1. nickel disilicide (P-3m1): MACE-MPA-0 (machine-learned potential) unit cell volume (3 atoms) 38.38 Å³
2. LiMgAlF6 (P312): DFT (r2SCAN) unit-cell volume 87.84 Å³, number of atoms in the cell 9
3. Ga2Hf (P6/mmm): DFT-PBEsol conventional cell volume (3 atoms) 50.78 Å³, volume per atom 16.93 Å³
4. TaMo3 (Pm-3n): EAM (force field) cell volume V 132.1 Å³, number of formula units Z 2